C14H8Br2N2O2Re in P-1, #2 by r2SCAN+rVV10 → cell volume (Z = 2) 707.0 Å³, volume per atom 12.19 Å³
Au6Pt5 in Immm, #71 by MACE-MPA-0 (machine-learned potential) (remark: doubtful: it relaxed to a cell whose proportions differ from the given one's by over 8%) → cell volume 388.6 Å³, number of atoms in the cell 22